We ran hybrid DFT (HSE06) on Gd₄N₂Se₃ (#12) and found that its calculated VBM–CBM gap is 2.18 eV. When NiAs-type AlAs (P63/mmc) is calculated with DFT-PBEsol, the lowest zone-center optical phonon frequency (negative if imaginary) is 154.8 1/cm. When a lithium-on-tantalum antisite defect in LiO₈Ta₃ (#15) (site 8f at 0.24 0.09 0.75, in the growth that favours it most) is calculated with r2SCAN with HSE06 band edges, the charge-state -3 formation energy (EF at the VB maximum) is 11.60 eV and the charge-state -4 formation energy (EF at the VB maximum) is 13.40 eV. We ran r2SCAN+rVV10 on CuLaSeSrTe₂ (#63) and found that its constant-volume specific heat (Cv, 298 K) is 0.234 J g⁻¹ K⁻¹. We ran hybrid DFT (HSE06) on Mg3ZrB6O14 (Cm) and found that its calculated VBM–CBM gap is 5.47 eV. When Mn₂Se₆V (#12) (at 300 K) is calculated with r2SCAN+rVV10, the wavenumber below which modes carry 50% of the heat in a polycrystal with 100 nm grains is 53 1/cm and the wavenumber below which modes carry 90% of the heat in a polycrystal with 100 nm grains is 104 1/cm. We ran r2SCAN+rVV10 with HSE06 band edges on the half-Heusler VFeSb (110)/cubic InP (110) interface and found that its ΔEv (VFeSb relative to InP) is 0.63 eV and its ΔEc (VFeSb relative to InP) is 0.69 eV. We ran DFT (r2SCAN) on glassy (Al₂O₃)₀.₄₂₉(HfO₂)₀.₃₇₁(TiO₂)₀.₂ (remark: a learned potential made the glass) and found that its static dielectric constant ε0 is 13.376. We ran r2SCAN+U on ponomarevite (Cl₁₀Cu₄K₄O) and found that its ρ_calc is 2.74 g/cm³ and its energy relative to competing phases is -12 meV atom⁻¹. In the lab, it shows a density of 2.78 g/cm³ (ponomarevite, measured specific gravity). When IrLaSc (#62) is calculated with DFT (r2SCAN), the CIELAB lightness L* is 73, the CIELAB a* is 0.00, the b* is 3 and the CIE 1976 a,b chroma is 3. We ran DFT (r2SCAN) on silicon incorporated on the arsenic sublattice complexed with selenium incorporated on the arsenic sublattice in gallium arsenide and found that its complex binding energy for Se(As) (q = +1) + Si(As) (q = -1) → (Se(As)–Si(As)) (q = 0) (positive = bound) is 0.28 eV. We ran r2SCAN+rVV10 on a film of TiO₂ (112) [I4₁/amd] on tetragonal WO₃ (001) and found that its separation work is 1.14 J m⁻², its shortest distance across the interface is 1.98 Å and its interface dipole is 0.43 eV. When Cl₆K₂MnNa (#87) is calculated with r2SCAN+U+rVV10 shifted to the HSE06 gap, the no(589 nm) is 1.90 and the RI at 589 nm (along c) is 1.12. We ran DFT (r2SCAN) on HfRh₄Zn₃ (#166) and found that its free-carrier plasma frequency is 4.74 eV, its r.m.s. Fermi speed is 5.49 ×10⁵ m/s, its ρ·λ is 12.4 ×10⁻¹⁶ Ω m², its minimum plasma frequency is 4.31 eV, its largest principal plasma frequency is 4.95 eV and its resistivity scaling figure of merit ρλ for the best axis is 11.6 ×10⁻¹⁶ Ω m². We ran PBE0 on magnesium incorporated on the aluminum sublattice complexed with calcium incorporated on the aluminum sublattice in aluminum nitride and found that its (+/0) donor level above the valence band is 0.73 eV, its acceptor ionization energy (0/−) is 1.28 eV and its (−/2−) double acceptor level above the valence band is 2.30 eV. When FFeO₄Se (#15) (at 600 K) is calculated with r2SCAN+U, the wavenumber below which modes carry 50% of the heat in a polycrystal with 100 nm grains is 78 1/cm and the wavenumber below which modes carry 90% of the heat in a polycrystal with 100 nm grains is 326 1/cm.